Computed values

| formula | symmetry | method | magnetic moment per formula unit [μB] |
|---|---|---|---|
| CoCrSbO6 | P4_2nm | r²SCAN+U | 0.00 |